Ga2S6SiSn (space group P1, triclinic); r2SCAN+rVV10; maximum thickness-extensional electromechanical coupling k_t²: 15.7 %; piezoelectric charge coefficient d_33 along the direction of its maximum: 52.4 pC/N; maximum longitudinal piezoelectric stress coefficient: 0.77 C m⁻²; largest g_33 over all crystal orientations: 350.5 mV m/N; d_h: 17.1 pC/N; maximum shear-mode piezoelectric charge coefficient: 79.3 pC/N
rhombohedral cesium germanium bromide; r2SCAN+rVV10; maximum thickness-extensional electromechanical coupling k_t²: 17.3 %; piezoelectric charge coefficient d_33 along the direction of its maximum: 29.9 pC/N; maximum longitudinal piezoelectric stress coefficient: 0.73 C m⁻²; maximum effective transverse piezoelectric coefficient e31,f: 0.10 C m⁻²; largest g_33 over all crystal orientations: 223.6 mV m/N; maximum energy harvesting figure of merit e31,f²/ε: 0.1 GPa
AlBNa2S4 (space group C2, monoclinic); r2SCAN+rVV10; maximum thickness-extensional electromechanical coupling k_t²: 7.9 %; maximum longitudinal piezoelectric stress coefficient: 0.74 C m⁻²; maximum effective transverse piezoelectric coefficient e31,f: 2.18 C m⁻²; maximum energy harvesting figure of merit e31,f²/ε: 41.5 GPa
AuI4KO12 (space group C2, monoclinic); r2SCAN; maximum thickness-extensional electromechanical coupling k_t²: 11.6 %; piezoelectric charge coefficient d_33 along the direction of its maximum: 17.2 pC/N; maximum longitudinal piezoelectric stress coefficient: 0.63 C m⁻²; maximum effective transverse piezoelectric coefficient e31,f: 0.39 C m⁻²; largest g_33 over all crystal orientations: 190.0 mV m/N; maximum energy harvesting figure of merit e31,f²/ε: 2.3 GPa
Na2MgGeS4 (space group Pc); r2SCAN+rVV10; maximum thickness-extensional electromechanical coupling k_t²: 21.7 %; piezoelectric charge coefficient d_33 along the direction of its maximum: 34.8 pC/N; maximum longitudinal piezoelectric stress coefficient: 0.89 C m⁻²; maximum effective transverse piezoelectric coefficient e31,f: 0.90 C m⁻²; largest g_33 over all crystal orientations: 310.8 mV m/N; maximum energy harvesting figure of merit e31,f²/ε: 8.1 GPa
F3K3MoO3 (space group R3, rhombohedral); r2SCAN; maximum thickness-extensional electromechanical coupling k_t²: 11.7 %; piezoelectric charge coefficient d_33 along the direction of its maximum: 19.0 pC/N; maximum longitudinal piezoelectric stress coefficient: 0.57 C m⁻²; maximum effective transverse piezoelectric coefficient e31,f: 0.28 C m⁻²; largest g_33 over all crystal orientations: 275.9 mV m/N; maximum energy harvesting figure of merit e31,f²/ε: 1.2 GPa
CsO12Se2V3 (space group P63, hexagonal); r2SCAN; maximum thickness-extensional electromechanical coupling k_t²: 0.5 %; piezoelectric charge coefficient d_33 along the direction of its maximum: 1.7 pC/N; maximum longitudinal piezoelectric stress coefficient: 0.14 C m⁻²; maximum effective transverse piezoelectric coefficient e31,f: 0.14 C m⁻²; largest g_33 over all crystal orientations: 27.2 mV m/N; maximum energy harvesting figure of merit e31,f²/ε: 0.3 GPa
La3BS6 (space group Cmc21); r2SCAN; maximum thickness-extensional electromechanical coupling k_t²: 1.6 %; piezoelectric charge coefficient d_33 along the direction of its maximum: 6.5 pC/N; maximum longitudinal piezoelectric stress coefficient: 0.42 C m⁻²; maximum effective transverse piezoelectric coefficient e31,f: 0.30 C m⁻²; largest g_33 over all crystal orientations: 52.9 mV m/N; maximum energy harvesting figure of merit e31,f²/ε: 0.7 GPa
AlHO3Sr2 (space group I4mm, tetragonal); r2SCAN; maximum thickness-extensional electromechanical coupling k_t²: 16.0 %; piezoelectric charge coefficient d_33 along the direction of its maximum: 13.4 pC/N; maximum longitudinal piezoelectric stress coefficient: 1.52 C m⁻²; maximum effective transverse piezoelectric coefficient e31,f: 0.70 C m⁻²; largest g_33 over all crystal orientations: 124.1 mV m/N; maximum energy harvesting figure of merit e31,f²/ε: 4.8 GPa
Li2BaSnS4 (space group I-42m); r2SCAN; maximum thickness-extensional electromechanical coupling k_t²: 1.3 %; piezoelectric charge coefficient d_33 along the direction of its maximum: 5.8 pC/N; maximum longitudinal piezoelectric stress coefficient: 0.27 C m⁻²; largest g_33 over all crystal orientations: 69.0 mV m/N; d_h: 0.0 pC/N; maximum shear-mode piezoelectric charge coefficient: 14.8 pC/N
wurtz-stannite CdGeLi2O4; r2SCAN; maximum thickness-extensional electromechanical coupling k_t²: 9.7 %; piezoelectric charge coefficient d_33 along the direction of its maximum: 11.9 pC/N; maximum longitudinal piezoelectric stress coefficient: 1.02 C m⁻²; maximum effective transverse piezoelectric coefficient e31,f: 1.10 C m⁻²; largest g_33 over all crystal orientations: 137.2 mV m/N; maximum energy harvesting figure of merit e31,f²/ε: 15.9 GPa
H6LiRuY (space group F-43m, cubic); r2SCAN; maximum thickness-extensional electromechanical coupling k_t²: 0.7 %; piezoelectric charge coefficient d_33 along the direction of its maximum: 3.7 pC/N; maximum longitudinal piezoelectric stress coefficient: 0.35 C m⁻²; maximum effective transverse piezoelectric coefficient e31,f: 0.33 C m⁻²; largest g_33 over all crystal orientations: 30.6 mV m/N; maximum energy harvesting figure of merit e31,f²/ε: 0.9 GPa
ClCsF2Pb (space group I4mm, tetragonal); r2SCAN+rVV10; maximum thickness-extensional electromechanical coupling k_t²: 7.3 %; piezoelectric charge coefficient d_33 along the direction of its maximum: 28.5 pC/N; maximum longitudinal piezoelectric stress coefficient: 0.70 C m⁻²; largest g_33 over all crystal orientations: 187.7 mV m/N; d_h: 4.7 pC/N; maximum shear-mode piezoelectric charge coefficient: 71.6 pC/N
RbPbF3 (rubidium lead fluoride) (space group R3c, rhombohedral); r2SCAN; maximum thickness-extensional electromechanical coupling k_t²: 14.9 %; piezoelectric charge coefficient d_33 along the direction of its maximum: 61.9 pC/N; maximum longitudinal piezoelectric stress coefficient: 0.92 C m⁻²; maximum effective transverse piezoelectric coefficient e31,f: 1.11 C m⁻²; largest g_33 over all crystal orientations: 313.5 mV m/N; maximum energy harvesting figure of merit e31,f²/ε: 9.6 GPa
Al2ILiSe3 (space group Cm, monoclinic); r2SCAN+rVV10; maximum thickness-extensional electromechanical coupling k_t²: 0.8 %; piezoelectric charge coefficient d_33 along the direction of its maximum: 4.8 pC/N; maximum longitudinal piezoelectric stress coefficient: 0.17 C m⁻²; largest g_33 over all crystal orientations: 82.4 mV m/N; d_h: 3.2 pC/N; maximum shear-mode piezoelectric charge coefficient: 10.9 pC/N
Ca13Mg8O42Te7 (space group R3, rhombohedral); r2SCAN; maximum thickness-extensional electromechanical coupling k_t²: 5.3 %; piezoelectric charge coefficient d_33 along the direction of its maximum: 13.7 pC/N; maximum longitudinal piezoelectric stress coefficient: 2.62 C m⁻²; maximum effective transverse piezoelectric coefficient e31,f: 1.09 C m⁻²; largest g_33 over all crystal orientations: 23.6 mV m/N; maximum energy harvesting figure of merit e31,f²/ε: 3.5 GPa